Computed values

Task: estimate the PBEsol+SOC result for stannite-type Cu$_{2}$GeMnSe$_{4}$ (remark: other calculations of this phase find no net moment).
Answer: net moment 4.93 μB/formula unit

Q: What does r²SCAN give for MoO$_{5}$P (P4/n, No. 85)?
A: The total spin moment per formula unit is 0.00 μB.